Calculated properties

Dy1 N2 Th1 in R-3m by PBEsol, quasi-harmonic to first order, at constant pressure, with the electrons' part, if any => constant-pressure heat capacity at 300 K calculated with PBEsol 89.2 J/(mol K)
Pd2Hg2In in P4/mbm by PET-OMAD, quasi-harmonic to first order, at constant pressure (on a structure that the potential relaxed and DFT didn't) => constant-pressure heat capacity at 300 K from a machine-learning potential 126.0 J/(mol K)
Cd1 Na1 Rb1 Te2 in I-4m2 by PBEsol, quasi-harmonic to first order, at constant pressure, with the electrons' part, if any => constant-pressure heat capacity at 300 K calculated with PBEsol 127.0 J/(mol K)
cubic BaCl₂ by DFT-LDA => softest optical mode frequency at q = 0 (negative if unstable) 144.7 cm^-1, mean linear expansion coefficient α at 300 K 18.68 ppm/°C, macroscopic Grüneisen parameter at 300 K 1.648, heat capacity at 300 K under constant pressure 74.13 J/(mol K), entropy at 298.15 K 117.60 J/(mol K) [experimental value: BaCl2 (C23, Pnma): standard entropy 125 J/(mol K) (298 K); BaCl2 (Pnma): heat capacity 76.8 J/(mol K) (293 K)]
HfZr2N3 in I4/mmm by PET-OMAD-S (machine-learned potential) => softest optical mode frequency at q = 0 (negative if unstable) 136.6 cm^-1, mean linear expansion coefficient α at 300 K 6.708 ppm/°C, macroscopic Grüneisen parameter at 300 K 1.834, heat capacity at 300 K under constant pressure 118.50 J/(mol K), entropy at 298.15 K 121.38 J/(mol K)
WP in P-6m2 by PET-OMAD-S (machine-learned potential) => entropy at 298.15 K 47.92 J/(mol K)
Ca1 Sr1 in P4/mmm by GGA-PBEsol => mean linear expansion coefficient α at 300 K 21.16 ppm/°C, macroscopic Grüneisen parameter at 300 K 1.021, heat capacity at 300 K under constant pressure 51.78 J/(mol K), entropy at 298.15 K 96.90 J/(mol K)
Li2CaSnS4 in I-42m by a learned potential, harmonic, at constant volume, on a structure that the potential relaxed and DFT didn't => harmonic heat capacity at 298 K by a learned potential 176.0 J/(mol K)
Ge2 La1 Re4 in Cmmm, element: Ge by r2SCAN, harmonic, at constant volume => constant-volume heat capacity at 298 K (r2SCAN, harmonic approximation) 165.2 J/(mol K)
Ag1 B1 S2 in I-42d by PBEsol, quasi-harmonic to first order, at constant pressure, with the electrons' part, if any => constant-pressure heat capacity at 300 K calculated with PBEsol 81.2 J/(mol K)
Ca2 Li10 O7 in P-3m1 by PBEsol, quasi-harmonic to first order, at constant pressure => constant-pressure heat capacity at 300 K calculated with PBEsol 365 J/(mol K)
Ca1 Li2 O2 in P-3m1 by PET-MAD, harmonic (on a structure that the potential relaxed and DFT didn't) => edge ratio ν_high/ν_low of the lowest-lying vibrational band gap predicted by an ML potential (1 for a gapless spectrum) 1, vibrational zero-point energy calculated with a machine learning force field 70.7 meV atom⁻¹, vibrational entropy at 298 K from a machine-learning potential 75.5 J/(mol K), harmonic heat capacity at 298 K by a learned potential 94.0 J/(mol K)
lime (CaO), under 8 GPa pressure by DFT-LDA => mean linear expansion coefficient α at 300 K 7.693 ppm/°C, macroscopic Grüneisen parameter at 300 K 1.401, heat capacity at 300 K under constant pressure 40.74 J/(mol K), entropy at 298.15 K 35.06 J/(mol K) [experimental value: CaO (Fm-3m) at ambient pressure: heat capacity 42.8 J/(mol K), standard entropy 9.5 cal/(mol K) (298 K, heat capacity measurements); CaO (cubic, Fm-3m) at ambient pressure: linear thermal expansion coefficient 13.8 10⁻⁶/K (293 to 1273 K); CaO (lime, Fm-3m) at ambient pressure: Grüneisen parameter 1.19 (298 K)]
wurtzite BeS in P63mc by GGA-PBEsol => entropy at 298.15 K 30.46 J/(mol K) [experimental value: BeS (F-43m): standard entropy 34 J/(mol K) (298 K)]
Heusler ScPd₂Al by PET-OMAD-S (machine-learned potential) => softest optical mode frequency at q = 0 (negative if unstable) 95.68 cm^-1, mean linear expansion coefficient α at 300 K 14.18 ppm/°C, macroscopic Grüneisen parameter at 300 K 2.271, heat capacity at 300 K under constant pressure 96.64 J/(mol K), entropy at 298.15 K 141.92 J/(mol K)
HgAs2O6 in P-31m by PET-OMAD-S (machine-learned potential) => softest optical mode frequency at q = 0 (negative if unstable) 103.0 cm^-1, mean linear expansion coefficient α at 300 K 7.108 ppm/°C, macroscopic Grüneisen parameter at 300 K 1.003, heat capacity at 300 K under constant pressure 164.34 J/(mol K), entropy at 298.15 K 171.63 J/(mol K)